At the DFT (PBEsol) level, M-type LuTaO₄ shows a unit cell volume (24 atoms) of 282.2 Å³.
According to DFT (PBEsol), Zr₂Si [I4/mcm, no. 140] has a unit cell volume of 226.2 Å³, a number of atoms in the cell of 12 and a volume per atom of 18.85 Å³.
According to r2SCAN-L, LuScSi [I4/mmm, no. 139] has a unit cell volume (Z = 4) of 259.1 Å³.
According to DFT (PBEsol), Zr₅Sb [Cmmm, no. 65] has a unit cell volume of 261.5 Å³ and a number of atoms in the cell of 12.
According to HSEsol, half-Heusler HfCoSb has a unit cell volume of 211.6 Å³, a number of atoms in the cell of 12 and a volume per atom of 17.63 Å³.
At the DFT (r2SCAN) level, Ti2TaMo2 [R-3m] shows a unit cell volume (hexagonal axes, 15 atoms) of 246.2 Å³ and a volume per atom of 16.41 Å³.
According to SevenNet-l3i5 (machine-learned potential), SrMgO₂ [I4₁/amd, no. 141] has a unit cell volume (Z = 4) of 223.0 Å³ and a volume per atom of 13.94 Å³.
According to DFT (r2SCAN), Y₈O₅N [C222, no. 21] has a unit cell volume (Z = 2) of 461.0 Å³.
According to DFT (PBEsol), L21 MnCo₂Si has a unit cell volume of 173.4 Å³ and a number of atoms in the cell of 16.
According to DFT (PBEsol), W₂Ir₃Zn [P4/mmm, no. 123] has a unit cell volume (Z = 1) of 86.04 Å³.
According to DFT (PBEsol), NdAlSi2 [P-3m1] has a unit cell volume (Z = 2) of 159.7 Å³.
According to DFT (r2SCAN), ordered Cd₀.₂Hg₀.₈S [I-4, no. 82] has a unit cell volume (20 atoms) of 520.4 Å³ and a volume per atom of 26.02 Å³.
According to DFT (r2SCAN), ordered LiGa₀.₅Al₀.₅O₂ [C222₁, no. 20] has a unit cell volume of 344.3 Å³ and a number of atoms in the cell of 32.
At the DFT (r2SCAN) level, Mo₂Ge₃ [C2/m, no. 12] shows a unit cell volume (20 atoms) of 338.5 Å³.
At the PET-OMAD-S (machine-learned potential) level, Ga2Se3 [R-3c] shows a unit cell volume (hexagonal axes, Z = 6) of 639.2 Å³.
At the rev-vdW-DF2 level, HfSnSe₄ [P-3m1, no. 164] shows a unit cell volume (Z = 1) of 154.2 Å³.
According to DFT (PBE), ZnSnO₃ [C2/m, no. 12] has a unit cell volume (20 atoms) of 255.8 Å³ and a volume per atom of 12.79 Å³.
At the DFT (PBEsol) level, NaLaZr₂O₆ [P4/mmm, no. 123] shows a unit cell volume (10 atoms) of 137.5 Å³ and a volume per atom of 13.75 Å³.
According to DFT (r2SCAN), TiGeO₄ [Cmmm, no. 65] has a unit cell volume of 118.6 Å³ and a number of atoms in the cell of 12.
According to DFT (r2SCAN), Ag₂Ga₂Al₃ [P-1, no. 2] has a unit cell volume (7 atoms) of 117.0 Å³ and a volume per atom of 16.71 Å³.
According to rev-vdW-DF2, Y₂Ag₃ [I4/mmm, no. 139] has a unit cell volume of 220.3 Å³ and a number of atoms in the cell of 10.
At the GFN1-xTB (tight binding) level, wurtzite GaN [P63mc] shows a unit cell volume of 51.83 Å³ and a number of formula units Z of 2.
According to DFT (PBE), FePtNi₂ [P-6m2, no. 187] has a unit cell volume of 50.44 Å³ and a number of atoms in the cell of 4.
According to DFT (r2SCAN), Mo₅RuGe₂ [P-4m2, no. 115] has a unit cell volume (8 atoms) of 118.7 Å³.